nine-layer rhombohedral barium ruthenate, substitutional As on the Ru site (As_Ru) (site 2 of 2), 1 of 6 replaced by HSE → density of electronic states g(E) within roughly 0.4 eV on either side of the Fermi level 0.301 states/eV per atom
SrRhAs [#198] by r²SCAN+SOC → density of electronic states g(E) within roughly 0.4 eV on either side of the Fermi level 0.309 states/eV per atom